Calculated properties

* RbOH·H2O [Cmc21]: r2SCAN constant-volume heat capacity at 50 K 29.4 J/(mol K), constant-volume heat capacity at 100 K 50.4 J/(mol K), constant-volume heat capacity at 200 K 69.0 J/(mol K), constant-volume heat capacity at 298 K 81.6 J/(mol K), constant-volume heat capacity at 600 K 105.0 J/(mol K), constant-volume heat capacity at 1000 K 121.8 J/(mol K)
* intermetallic PdAg4Au [C2/m]: r2SCAN energy above the convex hull 0.0 meV/atom, atomisation energy per atom 3.25 eV per atom, total density of states (TDOS) at EF 0.25 per eV per atom, unrenormalised electronic heat capacity coefficient 3.54 mJ/(mol K²), density ρ 12.06 g/cm3, DFT+SOC formation energy -0.085 eV per atom
* Ca4H7F [P-43m]: PBEsol average linear thermal expansion coefficient at 300 K 13.51 ppm/°C, Grüneisen γ(300 K) 1.156, CP(T = 300 K) 168.7 J/(mol K), entropy at 298.15 K 159.6 J/(mol K), extraordinary minus ordinary refractive index 0.000
* intermetallic V2Ni9Pd [P4/mmm]: r2SCAN energy above the convex hull 34 meV/atom, atomisation energy per atom 4.73 eV per atom, total density of states (TDOS) at EF 0.50 per eV per atom, unrenormalised electronic heat capacity coefficient 14.0 mJ/(mol K²), density ρ 9.18 g/cm3